DFT results

Crystal; Symmetry; Case; Theory; Remark; Result
Cu3Si; C2/m; -; r2SCAN meta-GGA; -; "energy width ΔE of the hyperbolic window 0.00 eV; ⟨ε2^inter⟩ (800–2500 nm) 27"
CsNa2Y2(BO3)(PO4)2; No. 63; -; r2SCAN with spin–orbit coupling; -; "VB spin splitting 0.00 meV; coefficient α of the SOC-induced valence-band spin splitting 0.00 eV Å; CB spin splitting 0.00 meV; k-linear conduction-band spin-splitting coefficient 0.00 eV Å"
Sc2ZrGa; No. 123; -; r2SCAN meta-GGA; -; "bare Drude plasma energy 3.54 eV; minimum unscreened ħω_p over polarizations 3.45 eV; energy of the lowest plasmon mode 14.27 eV; plasmonic figure of merit −ε′/ε″ at 633 nm 0.31; solar energy absorption of an opaque layer 43 %; visible transmittance T_vis at a film thickness of 10 nm 29 %"
V2Se3(110) surface; No. 2; 8.0 Å film; HSE06 hybrid DFT; "not the ground state; doubtful"; net magnetization 0.7 μ_B/atom
Sm3NS3; Pnma; -; r2SCAN meta-GGA; -; "5d orbital population per Sm atom (occupied states) 1.7; occupied Sm 5d band center relative to the valence band maximum -2.74 eV; 2p orbital population per N atom (occupied states) 4.0; occupied N 2p band center relative to the valence band maximum -1.11 eV; 3p orbital population per S atom (occupied states) 4.8; occupied S 3p band center relative to the valence band maximum -2.16 eV"
CsHgTeO3; No. 166; -; r2SCAN meta-GGA; -; formation energy -1.2 eV atom⁻¹
TaCo2Al; No. 225; Ta-site Re, 1 in 8; r2SCAN meta-GGA; -; "electronic density of states near the Fermi level (within about 0.4 eV) 0.205 states/eV per atom; spin polarisation in the vicinity of the Fermi level 95.55 %; cell spin magnetic moment 18 Bohr magnetons; largest single-site spin moment (m_max) 1.278 Bohr magnetons"
MgBeSi2As4; No. 82; -; r2SCAN meta-GGA; -; "frequency of the highest phonon mode 482 1/cm; ωLO,max at Γ 482 1/cm; average phonon frequency 259 1/cm; Debye temperature from the first moment of the phonon density of states 497 K; largest phonon band gap 87 1/cm; zero-point vibrational energy (ZPVE) 48.2 meV per atom"
Y5Bi4Se; I4/m; -; r2SCAN+rVV10; -; formation energy -1.3 eV atom⁻¹
NiPtAu2Sn6; No. 14; -; r2SCAN meta-GGA; -; "electric field gradient Vzz at Ni 1.30 ×10²¹ V/m²; EFG asymmetry parameter η at the Ni site 0.24; Ni NQCC (absolute value) 5.11 MHz; highest nuclear quadrupole resonance frequency of nickel 2.58 MHz"
Sr6SnPbNF; No. 216; -; HSE06 hybrid DFT; -; CBM effective mass 0.07 m_e
TiMo3S6Se2; No. 25; neutral vacant Se site, 48-atom cell; HSE12; -; electronic density of states near the Fermi level (within about 0.4 eV) 0.161 states/eV per atom
orthorhombic black P; -; H in an interstitial position, in the growth that favours it most; r2SCAN+rVV10 with HSE06 band edges; -; defect formation energy E^f for a mid-gap Fermi level 1.65 eV
Rb2KF3; No. 71; -; r2SCAN shifted to the HSE06 gap; -; "zero-frequency electronic refractive index 1.42; ε∞ 2.02; refractive index at 589 nm 1.43; optical anisotropy Δn in the long-wavelength limit 0.001; birefringence at a wavelength of 589 nm 0.001; V-number 95"
KAgSn2Br6; No. 1; -; r2SCAN+rVV10 shifted to the HSE06 gap; -; "direct absorption edge (α = 1 μm⁻¹) 3.18 eV; computed offset of the absorption onset above the band gap 0.00 eV; direct absorption edge (α = 10 μm⁻¹) 3.54 eV; α_direct at λ = 589 nm 0.00 per μm; ideal solar cell efficiency η (thickness L = 0.5 μm, direct absorption) 2.9 %"
CsHS2O7; P-1; electrons; HSE06 with spin–orbit coupling; -; "maximum power factor divided by relaxation time at room temperature 3.1 ×10¹⁰ W/(m K² s); maximum power factor divided by relaxation time at 600 K 8.5 ×10¹⁰ W/(m K² s); maximum power factor divided by relaxation time at 900 K 15 ×10¹⁰ W/(m K² s)"
Y3In3ZrTe8; No. 166; -; r2SCAN+rVV10; -; "modulus of rigidity 22.1 GPa; Young's modulus 52.8 GPa; ν 0.19; ρ 5.63 g/cm³; incompressibility K 28.5 GPa; universal anisotropy factor AU 0.93"
Pd8Ag2Bi; No. 12; -; r2SCAN meta-GGA; -; "real dielectric function ε1(633 nm) -8.3; imaginary part of the dielectric constant at a wavelength of 633 nm 20"
V2MoF8; No. 12; -; r2SCAN+U; -; "electric field gradient Vzz at V 1.58 ×10²¹ V/m²; EFG asymmetry parameter η at the V site 0.10; V NQCC (absolute value) 1.99 MHz; highest nuclear quadrupole resonance frequency of vanadium 0.426 MHz; electric field gradient Vzz at Mo 3.60 ×10²¹ V/m²; EFG asymmetry parameter η at the Mo site 0.35"
TlNb3O8; No. 71; -; r2SCAN meta-GGA; -; "ρ 5.39 g/cm³; energy relative to competing phases 14 meV per atom; cohesive energy Ec 6.33 eV atom⁻¹"
Zr3N2; No. 166; -1.2% uniaxial strain along [1-100]; r2SCAN meta-GGA; -; "electronic density of states near the Fermi level (within about 0.2 eV) 0.407 states/eV per atom; strain energy 1.933 meV per atom; uniaxial stress (tension positive) -3.480 GPa"
RbLiSeO3·2H2O; No. 1; -; r2SCAN meta-GGA; -; "Li NQCC (absolute value) 0.077 MHz; highest nuclear quadrupole resonance frequency of lithium 0.041 MHz; electric field gradient Vzz at Se -34.2 ×10²¹ V/m²; EFG asymmetry parameter η at the Se site 0.02"
ZrS1.872O0.128; P-3m1; random alloy; HSE06 hybrid DFT; -; "band gap from the valence band maximum to the conduction band edge at M 1.97 eV; separation between the VBM and the conduction-band edge close to wave vector (0, 0.35, 0.33) 2.00 eV"
AgCrS2; R3m; -; r2SCAN meta-GGA; -; "convex hull distance ΔE_hull 13 meV per atom; cohesive energy Ec 3.80 eV atom⁻¹; ρ 5.07 g/cm³"
Ti2MnCo; No. 225; -; r2SCAN meta-GGA; -; volume per atom 13 Å³/atom
wurtzite GaN; P63mc; As on N's site next to Be on Ga's site; HSE06 hybrid DFT; As_N–Be_Ga can rearrange into a lower defect; "metastable (+3/+2) defect level above the top of the valence band 0.13 eV; metastable (+3/+2) defect level below the bottom of the conduction band 3.07 eV"
NbAu; No. 123; -; HSE06 hybrid DFT; -; θD^el 306.7 K
In3Ga8Sn; No. 160; -; r2SCAN meta-GGA; -; "average In Bader charge 0.22 e; average Ga Bader charge -0.09 e; average Sn Bader charge 0.10 e"
KLi2AgBr4; No. 121; -; HSE06 hybrid DFT; -; "computed Eg (direct) 4.45 eV; computed Eg^SOC 4.38 eV"
Ti4Nb4Mo; No. 139; -; r2SCAN meta-GGA; -; "3d orbital population per Ti atom (occupied states) 2.8; EF-referenced center of mass of the occupied Ti 3d partial DOS -1.29 eV; 4d orbital population per Nb atom (occupied states) 4.4; EF-referenced center of mass of the occupied Nb 4d partial DOS -1.67 eV; 4d orbital population per Mo atom (occupied states) 5.5; EF-referenced center of mass of the occupied Mo 4d partial DOS -1.77 eV"
TlBa3I2; No. 71; -; r2SCAN+rVV10; -; density of states at the Fermi level 0.55 per eV per atom
Zn3V2TeO10; No. 14; -; r2SCAN meta-GGA; -; CBM effective mass 5.80 m_e